DFT results

tetragonal KGdTe4 (P4/nbm); r²SCAN+rVV10; lattice vibrational entropy at 50 K 51.6 J/(mol K); lattice vibrational entropy at 100 K 124.8 J/(mol K); lattice vibrational entropy at 200 K 219.0 J/(mol K); lattice vibrational entropy at 298 K 277.2 J/(mol K); lattice vibrational entropy at 600 K 380.4 J/(mol K); lattice vibrational entropy at 1000 K 456.6 J/(mol K)
orthorhombic LaAuOSe (Cmme); DFT-r2SCAN; lattice vibrational entropy at 50 K 24.8 J/(mol K); lattice vibrational entropy at 100 K 59.6 J/(mol K); lattice vibrational entropy at 200 K 111.6 J/(mol K); lattice vibrational entropy at 298 K 146.8 J/(mol K); lattice vibrational entropy at 600 K 213.6 J/(mol K); lattice vibrational entropy at 1000 K 264.0 J/(mol K)
hexagonal La3CrWO6S3 (P63/m); DFT-r2SCAN; lattice vibrational entropy at 50 K 25 J/(mol K); lattice vibrational entropy at 100 K 91 J/(mol K); lattice vibrational entropy at 200 K 224 J/(mol K); lattice vibrational entropy at 298 K 329 J/(mol K); lattice vibrational entropy at 600 K 549 J/(mol K); lattice vibrational entropy at 1000 K 721 J/(mol K)
tetragonal ReAlGe (I4mm); DFT-r2SCAN; lattice vibrational entropy at 50 K 3.6 J/(mol K); lattice vibrational entropy at 100 K 19.2 J/(mol K); lattice vibrational entropy at 200 K 52.8 J/(mol K); lattice vibrational entropy at 298 K 78.3 J/(mol K); lattice vibrational entropy at 600 K 127.5 J/(mol K); lattice vibrational entropy at 1000 K 165.0 J/(mol K)
monoclinic K2BiScTe4 (P2/m); r²SCAN+rVV10; lattice vibrational entropy at 50 K 63.2 J/(mol K); lattice vibrational entropy at 100 K 158.4 J/(mol K); lattice vibrational entropy at 200 K 282.4 J/(mol K); lattice vibrational entropy at 298 K 359.2 J/(mol K); lattice vibrational entropy at 600 K 496.8 J/(mol K); lattice vibrational entropy at 1000 K 598.4 J/(mol K)
orthorhombic Na2CaVO(PO4)2 (Pnma); r²SCAN+U; lattice vibrational entropy at 50 K 12 J/(mol K); lattice vibrational entropy at 100 K 58 J/(mol K); lattice vibrational entropy at 200 K 168 J/(mol K); lattice vibrational entropy at 298 K 261 J/(mol K); lattice vibrational entropy at 600 K 468 J/(mol K); lattice vibrational entropy at 1000 K 645 J/(mol K)
tetragonal AgIn2AsS2 (I-4m2); r²SCAN+rVV10; lattice vibrational entropy at 50 K 45.0 J/(mol K); lattice vibrational entropy at 100 K 96.6 J/(mol K); lattice vibrational entropy at 200 K 175.8 J/(mol K); lattice vibrational entropy at 298 K 229.8 J/(mol K); lattice vibrational entropy at 600 K 330.6 J/(mol K); lattice vibrational entropy at 1000 K 406.8 J/(mol K)
V2O3F (Cmcm); r²SCAN+U; lattice vibrational entropy at 50 K 3.6 J/(mol K); lattice vibrational entropy at 100 K 18.0 J/(mol K); lattice vibrational entropy at 200 K 59.4 J/(mol K); lattice vibrational entropy at 298 K 98.4 J/(mol K); lattice vibrational entropy at 600 K 186.6 J/(mol K); lattice vibrational entropy at 1000 K 259.2 J/(mol K)
hexagonal Nb4GaC3 (P63/mmc); DFT-r2SCAN; lattice vibrational entropy at 50 K 8.0 J/(mol K); lattice vibrational entropy at 100 K 39.2 J/(mol K); lattice vibrational entropy at 200 K 106.4 J/(mol K); lattice vibrational entropy at 298 K 162.4 J/(mol K); lattice vibrational entropy at 600 K 283.2 J/(mol K); lattice vibrational entropy at 1000 K 380.0 J/(mol K)
orthorhombic MnInCrSe3 (Cmcm); DFT-r2SCAN; lattice vibrational entropy at 50 K 42.0 J/(mol K); lattice vibrational entropy at 100 K 101.4 J/(mol K); lattice vibrational entropy at 200 K 187.8 J/(mol K); lattice vibrational entropy at 298 K 243.6 J/(mol K); lattice vibrational entropy at 600 K 346.2 J/(mol K); lattice vibrational entropy at 1000 K 421.8 J/(mol K)
cubic La6Sb4O12Se3 (Fd-3m); DFT-r2SCAN; lattice vibrational entropy at 50 K 92 J/(mol K); lattice vibrational entropy at 100 K 248 J/(mol K); lattice vibrational entropy at 200 K 512 J/(mol K); lattice vibrational entropy at 298 K 712 J/(mol K); lattice vibrational entropy at 600 K 1110 J/(mol K); lattice vibrational entropy at 1000 K 1420 J/(mol K)
TlZn(SO4)Cl (P21/c); DFT-r2SCAN; lattice vibrational entropy at 50 K 48.8 J/(mol K); lattice vibrational entropy at 100 K 102.4 J/(mol K); lattice vibrational entropy at 200 K 178.4 J/(mol K); lattice vibrational entropy at 298 K 232.8 J/(mol K); lattice vibrational entropy at 600 K 347.2 J/(mol K); lattice vibrational entropy at 1000 K 442.4 J/(mol K)
BaAlSiH (P3m1); DFT-r2SCAN; lattice vibrational entropy at 50 K 10.4 J/(mol K); lattice vibrational entropy at 100 K 31.6 J/(mol K); lattice vibrational entropy at 200 K 68.4 J/(mol K); lattice vibrational entropy at 298 K 95.6 J/(mol K); lattice vibrational entropy at 600 K 152.4 J/(mol K); lattice vibrational entropy at 1000 K 199.2 J/(mol K)
trigonal CoInTeO6 (P312); r²SCAN+U; lattice vibrational entropy at 50 K 6.3 J/(mol K); lattice vibrational entropy at 100 K 28.8 J/(mol K); lattice vibrational entropy at 200 K 86.4 J/(mol K); lattice vibrational entropy at 298 K 141.3 J/(mol K); lattice vibrational entropy at 600 K 269.1 J/(mol K); lattice vibrational entropy at 1000 K 377.1 J/(mol K)
orthorhombic Mg14ZnMnO16 (Pmmm); r²SCAN+U; lattice vibrational entropy at 50 K 6 J/(mol K); lattice vibrational entropy at 100 K 54 J/(mol K); lattice vibrational entropy at 200 K 259 J/(mol K); lattice vibrational entropy at 298 K 467 J/(mol K); lattice vibrational entropy at 600 K 947 J/(mol K); lattice vibrational entropy at 1000 K 1334 J/(mol K)
tetragonal Nb2Ir2GaSb (I-42d); DFT-r2SCAN; lattice vibrational entropy at 50 K 14.4 J/(mol K); lattice vibrational entropy at 100 K 58.2 J/(mol K); lattice vibrational entropy at 200 K 136.8 J/(mol K); lattice vibrational entropy at 298 K 191.4 J/(mol K); lattice vibrational entropy at 600 K 292.8 J/(mol K); lattice vibrational entropy at 1000 K 368.4 J/(mol K)
rhombohedral Pd3Se2 (R32); DFT-r2SCAN; lattice vibrational entropy at 50 K 21.5 J/(mol K); lattice vibrational entropy at 100 K 67.5 J/(mol K); lattice vibrational entropy at 200 K 138.5 J/(mol K); lattice vibrational entropy at 298 K 185.0 J/(mol K); lattice vibrational entropy at 600 K 270.5 J/(mol K); lattice vibrational entropy at 1000 K 333.5 J/(mol K)
LiNi2P3O10 (P21/m); r²SCAN+U; lattice vibrational entropy at 50 K 10 J/(mol K); lattice vibrational entropy at 100 K 50 J/(mol K); lattice vibrational entropy at 200 K 150 J/(mol K); lattice vibrational entropy at 298 K 240 J/(mol K); lattice vibrational entropy at 600 K 453 J/(mol K); lattice vibrational entropy at 1000 K 638 J/(mol K)
BaTaF7 (Pa-3); DFT-r2SCAN; lattice vibrational entropy at 50 K 27.0 J/(mol K); lattice vibrational entropy at 100 K 75.6 J/(mol K); lattice vibrational entropy at 200 K 162.0 J/(mol K); lattice vibrational entropy at 298 K 231.3 J/(mol K); lattice vibrational entropy at 600 K 372.6 J/(mol K); lattice vibrational entropy at 1000 K 483.3 J/(mol K)
rhombohedral NaInS2 (R-3m); DFT-r2SCAN; lattice vibrational entropy at 50 K 11.2 J/(mol K); lattice vibrational entropy at 100 K 40.0 J/(mol K); lattice vibrational entropy at 200 K 91.6 J/(mol K); lattice vibrational entropy at 298 K 127.6 J/(mol K); lattice vibrational entropy at 600 K 194.8 J/(mol K); lattice vibrational entropy at 1000 K 245.2 J/(mol K)
orthorhombic SrCaMgAsP (Cmc21); r²SCAN+rVV10; lattice vibrational entropy at 50 K 15.0 J/(mol K); lattice vibrational entropy at 100 K 51.5 J/(mol K); lattice vibrational entropy at 200 K 115.5 J/(mol K); lattice vibrational entropy at 298 K 160.0 J/(mol K); lattice vibrational entropy at 600 K 243.5 J/(mol K); lattice vibrational entropy at 1000 K 306.5 J/(mol K)
tetragonal zirconium germanate (ZrGeO4) (I41/amd); DFT-r2SCAN; lattice vibrational entropy at 50 K 3.6 J/(mol K); lattice vibrational entropy at 100 K 21.0 J/(mol K); lattice vibrational entropy at 200 K 65.4 J/(mol K); lattice vibrational entropy at 298 K 104.4 J/(mol K); lattice vibrational entropy at 600 K 190.8 J/(mol K); lattice vibrational entropy at 1000 K 262.8 J/(mol K)
orthorhombic LaTa3O9 (Pnma); DFT-r2SCAN; lattice vibrational entropy at 50 K 20 J/(mol K); lattice vibrational entropy at 100 K 68 J/(mol K); lattice vibrational entropy at 200 K 170 J/(mol K); lattice vibrational entropy at 298 K 259 J/(mol K); lattice vibrational entropy at 600 K 452 J/(mol K); lattice vibrational entropy at 1000 K 610 J/(mol K)
inverse spinel nickel aluminate (NiAl2O4) (P4122); r²SCAN+U; lattice vibrational entropy at 50 K 1.4 J/(mol K); lattice vibrational entropy at 100 K 11.2 J/(mol K); lattice vibrational entropy at 200 K 47.6 J/(mol K); lattice vibrational entropy at 298 K 87.5 J/(mol K); lattice vibrational entropy at 600 K 184.8 J/(mol K); lattice vibrational entropy at 1000 K 268.1 J/(mol K); vs experimental value: NiAl2O4 (Fd-3m): standard entropy = 98.32 J/(mol K) (298 K)